DFT results

At the DFT (r2SCAN) level, the Rb2HfO3 (010) surface [No. 62] shows a surface energy of 0.45 J/m².
According to DFT (r2SCAN), the (105) surface of Fe3Co4 [I4/mmm] has a surface energy of 2.84 J/m².
According to DFT (r2SCAN), the (101) surface of Li2CuW2O8 [P-1] (ending in O over Li) has a surface energy of 0.57 J/m².
According to DFT (r2SCAN), the triclinic Mn4Al11 (01-1) surface has a surface energy of 1.41 J/m².
According to DFT (r2SCAN), the TaSbO4 (1-10) surface [No. 2] has a surface energy of 0.65 J/m².
At the SevenNet-l3i5 (machine-learned potential) level, the (100) surface of NbPd4 [I4/m] (6.2 Å film) shows a surface energy of 1.69 J/m².
According to PET-OMat-S (machine-learned potential), the Sc4FeRh3 (100) surface [No. 139] (film 8.9 angstroms in thickness) has a surface energy of 1.58 J/m².
At the DFT (r2SCAN) level, the LaWN3 (010) surface [No. 29] shows a surface energy of 1.25 J/m².
According to DFT (r2SCAN), the half-Heusler ZrPdSn (100) surface (remark: may be polar) has a surface energy of 1.74 J/m².
At the DFT (r2SCAN) level, the Tb2Fe3Al (11-22) surface [No. 194] shows a surface energy of 1.46 J/m².
At the DFT (r2SCAN) level, the La9Co2Pb3 (10-10) surface [No. 164] (nonmagnetic calculation) shows a surface energy of 0.70 J/m².
At the DFT (r2SCAN) level, the LiPdF5 (100) surface [No. 15] (remark: perhaps lowered by a distortion) shows a surface energy of 0.29 J/m².
According to DFT-PBEsol, the YRh2Ge2 (001) surface [No. 139] has a surface energy of 1.36 J/m².
At the DFT (r2SCAN) level, the Cu3Al (112) surface [No. 139] (top layer Cu3Al, then Cu3Al) shows a surface energy of 1.49 J/m².
According to optB88-vdW, the Na2Li2PbSb2 (0001) surface [No. 166] (film 8.4 angstroms in thickness) (remark: doubtful: it includes the strain energy of another functional's geometry) has a surface energy of 0.29 J/m².
According to DFT (r2SCAN), the La2Cu5Ga3 (101) surface [No. 99] has a surface energy of 1.23 J/m².
At the hybrid DFT (HSE06) level, the Zr2AgAl2 (100) surface [No. 127] (film 9.9 angstroms in thickness) (remark: doubtful: it includes the strain energy of another functional's geometry) shows a surface energy of 1.92 J/m².
At the DFT (r2SCAN) level, the CaMg8Ag4 (112) surface [No. 139] shows a surface energy of 0.92 J/m².
At the DFT (r2SCAN) level, the Zr2NiAl3 (01-12) surface [No. 166] (top layer a half layer of Al, then Zr) shows a surface energy of 2.08 J/m².
At the DFT-PBEsol level, the (100) surface of Ba4Sn3SbO12 [Im-3m] shows a surface energy of 0.93 J/m².
According to r2SCAN+rVV10, the In3PS3 (11-23) surface [No. 156] (remark: perhaps lowered by a distortion) has a surface energy of 0.66 J/m².
According to TM, the BaAu3Si (100) surface [No. 107] (film 4.7 angstroms in thickness) (remark: doubtful: it includes the strain energy of another functional's geometry) has a surface energy of 0.91 J/m².
According to LDA (VWN), the V2Pt (001) surface [No. 69] (film 5.9 angstroms in thickness) (remark: doubtful: it includes the strain energy of another functional's geometry) has a surface energy of 3.60 J/m².
According to DFT (r2SCAN), the Bi2S6O21 (100) surface [No. 2] (top layer 2 O (out of SO2), then O (out of SO), O, S (out of SO), S (out of SO2) and 2 O) has a surface energy of 0.25 J/m².